DFT results

Compound  Functional  Remark  Result
Ge(110)/CdSnP2(110)  r2SCAN+rVV10  -  work of separation per unit area 1.95 J/m²; minimum distance across the interface d_min 2.34 angstrom; interface dipole potential step ΔV 0.0794 eV
NaBr(100)/Rh2S3(100)  r2SCAN+rVV10  -  work of separation per unit area 0.714 J/m²; minimum distance across the interface d_min 2.70 angstrom; interface dipole potential step ΔV -1.53 eV
Mo(110)/ilmenite-type MgTiO3(10−14)  r2SCAN+rVV10  this method failed a lab check: a work of adhesion's change between two substrates  interface separation energy 1.62 J/m²; Wad (capped at 2γ_metal) 1.62 J/m²; Young's contact angle 121 deg
LaTe(100)/HfRu(100)  r2SCAN+rVV10  -  work of separation per unit area 2.80 J/m²; minimum distance across the interface d_min 2.95 angstrom; work function difference (LaTe minus HfRu) -1.14 eV
YAg(110)/InSe(0001) (P6_3/mmc)  r2SCAN+rVV10  this method failed a lab check: work of separation  work of separation per unit area 1.66 J/m²
I4/mmm SnF4(001) on Cmcm Sr2Ta2O7(010)  r2SCAN+rVV10  -  work of separation per unit area 0.216 J/m²; minimum distance across the interface d_min 2.69 angstrom; interface dipole potential step ΔV 0.332 eV
MoC(10-11)/BiOF(001)  r2SCAN+rVV10  this method failed a lab check: work of separation  work of separation per unit area 1.28 J/m²
TiAl(101)/rhombohedral trifluoride-type AlF3(11−20)  r2SCAN+rVV10  this method failed a lab check: a work of adhesion's change between two substrates  interface separation energy 0.800 J/m²; Wad (capped at 2γ_metal) 0.804 J/m²; Young's contact angle 127 deg
Im-3m W(111) on I4/mmm Ba4Sb2O(001)  r2SCAN+rVV10  this method failed a lab check: work of separation  work of separation per unit area 1.40 J/m²
W(110) on TiSi(001) (FeB structure)  r2SCAN+rVV10  -  interface separation energy 4.11 J/m²; Wad (capped at 2γ_metal) 4.11 J/m²; Young's contact angle 87 deg; film–substrate separation 1.87 angstrom
Ca(100)/Cu(100), fit 2  r2SCAN+rVV10  -  work of separation per unit area 1.85 J/m²; minimum distance across the interface d_min 2.63 angstrom; work function difference (Ca minus Cu) -1.73 eV
SrF2(111)/Bi2Se3(0001)  r2SCAN+rVV10  -  work of separation per unit area 0.284 J/m²; minimum distance across the interface d_min 3.41 angstrom; interface dipole potential step ΔV 0.290 eV
orthorhombic perovskite BaTiO3(010)/SnO2(100)  r2SCAN+rVV10  -  work of separation per unit area 1.50 J/m²; minimum distance across the interface d_min 2.01 angstrom; interface dipole potential step ΔV -1.80 eV
Ga7Te10(01-12)/ZnSe(110)  r2SCAN+rVV10  -  work of separation per unit area 0.316 J/m²; minimum distance across the interface d_min 2.57 angstrom; interface dipole potential step ΔV -0.0659 eV
Rh(111) on Ca-ended CaSnO3(010) (orthorhombic perovskite structure)  r2SCAN+rVV10  this method failed a lab check: a work of adhesion's change between two substrates  interface separation energy 1.25 J/m²; Wad (capped at 2γ_metal) 1.25 J/m²; Young's contact angle 122 deg
Ccce AuSn4(010) on Im-3m Mo(100)  r2SCAN+rVV10  -  work of separation per unit area 3.24 J/m²; minimum distance across the interface d_min 2.82 angstrom; work function difference (AuSn4 minus Mo) 0.270 eV
Ba2PbO4(001)/GeSb2Te4(0001)  r2SCAN+rVV10  -  work of separation per unit area 0.37 J/m²; minimum distance across the interface d_min 2.14 angstrom; interface dipole potential step ΔV -1.44 eV
In(101)/Sn-terminated 211 MAX-type Ti2SnC(0001)  r2SCAN+rVV10  -  interface separation energy 1.43 J/m²; Wad (capped at 2γ_metal) 1.03 J/m²; Young's contact angle 0 deg; film–substrate separation 2.80 angstrom
Hf3Ge2(100)/HfO2(010) (Pbca)  r2SCAN+rVV10  this method failed a lab check: work of separation  work of separation per unit area 2.69 J/m²
HfS3(001)/Al4CO4(110)  r2SCAN+rVV10  -  work of separation per unit area 0.231 J/m²; minimum distance across the interface d_min 2.60 angstrom; interface dipole potential step ΔV -0.847 eV
Na3PaF8(110)/AlSb(110)  r2SCAN+rVV10  -  work of separation per unit area 0.63 J/m²; minimum distance across the interface d_min 1.72 angstrom; interface dipole potential step ΔV -0.53 eV
I41/amd TiO2(112) on I-43d Bi4Ge3O12(100)  r2SCAN+rVV10  -  work of separation per unit area 1.00 J/m²; minimum distance across the interface d_min 1.78 angstrom; interface dipole potential step ΔV 0.60 eV
PdAs2(100)/NiSi(111)  r2SCAN+rVV10  -  work of separation per unit area 2.20 J/m²; minimum distance across the interface d_min 2.21 angstrom; work function difference (PdAs2 minus NiSi) 0.359 eV
R-3m SnSb2Te4(0001) on Fm-3m CdF2(111)  r2SCAN+rVV10  -  work of separation per unit area 0.312 J/m²; minimum distance across the interface d_min 3.04 angstrom; interface dipole potential step ΔV -0.523 eV
B6O(10-11)/MgSe(100)  r2SCAN+rVV10  -  work of separation per unit area 1.61 J/m²; minimum distance across the interface d_min 1.98 angstrom; interface dipole potential step ΔV 2.17 eV
ZrSe2(0001)/Tl2PtCl6(111)  r2SCAN+rVV10  -  work of separation per unit area 0.272 J/m²; minimum distance across the interface d_min 3.35 angstrom; interface dipole potential step ΔV -0.173 eV
Fm-3m Al(100) on Pc Ag2ZnSiO4(010)  r2SCAN+rVV10  this method failed a lab check: work of separation  work of separation per unit area 2.02 J/m²
VN(100)/Ba3In2O6(001)  r2SCAN+rVV10  this method failed a lab check: work of separation  work of separation per unit area 1.22 J/m²
P63/mmc PtSb(10-11) on P42/mnm SnO2(110), fit 2  r2SCAN+rVV10  this method failed a lab check: work of separation  work of separation per unit area 1.37 J/m²
Fm-3m Ag(100) on 4H SiC(10-10)  r2SCAN+rVV10  this method failed a lab check: work of separation  work of separation per unit area 2.11 J/m²
Fm-3m Yb(100) on P6/mmm AlB2(10-12)  r2SCAN+rVV10  -  work of separation per unit area 2.84 J/m²; minimum distance across the interface d_min 2.45 angstrom; work function difference (Yb minus AlB2) -2.31 eV
Hf3Ge2(100)/ScB12(100)  r2SCAN+rVV10  -  work of separation per unit area 4.37 J/m²; minimum distance across the interface d_min 2.12 angstrom; work function difference (Hf3Ge2 minus ScB12) -1.62 eV